Calculated properties

Within DFT (r2SCAN), the 99Ru Mössbauer spectrum of intermetallic La<sub>2</sub>RuCu<sub>3</sub>Sn<sub>4</sub> (P-4m2) is found to have an isomer shift at Ru nuclei with respect to a metallic Ru absorber of -0.48 mm/s, a quadrupole coupling eQV_zz at the Ru site of -0.52 mm/s, an electric field gradient (EFG) V<sub>zz</sub> at ruthenium nuclei of -6.69 ×10²¹ V/m² and an asymmetry parameter of the electric field gradient at Ru of 0.00. The 99Ru Mössbauer spectrum of Sc3Ru2Si3 (Cmcm) was studied in DFT (r2SCAN), where its isomer shift at Ru nuclei with respect to a metallic Ru absorber equals -0.19 mm/s, its quadrupole coupling eQV_zz at the Ru site equals -0.37 mm/s, its electric field gradient (EFG) V<sub>zz</sub> at ruthenium nuclei equals -4.77 ×10²¹ V/m² and its asymmetry parameter of the electric field gradient at Ru equals 0.52. Within DFT (r2SCAN), the 99Ru Mössbauer spectrum of CaCoRuC2 (I-4m2) is found to have an isomer shift at Ru nuclei with respect to a metallic Ru absorber of -0.06 mm/s, a quadrupole coupling eQV_zz at the Ru site of 0.80 mm/s, an electric field gradient (EFG) V<sub>zz</sub> at ruthenium nuclei of 10.4 ×10²¹ V/m² and an asymmetry parameter of the electric field gradient at Ru of 0.00. The 99Ru Mössbauer spectrum of Y2Ni15Ru2 (R-3m) was studied in DFT (r2SCAN), where its isomer shift at Ru nuclei with respect to a metallic Ru absorber equals -0.06 mm/s, its quadrupole coupling eQV_zz at the Ru site equals 0.55 mm/s, its electric field gradient (EFG) V<sub>zz</sub> at ruthenium nuclei equals 7.15 ×10²¹ V/m² and its asymmetry parameter of the electric field gradient at Ru equals 0.00.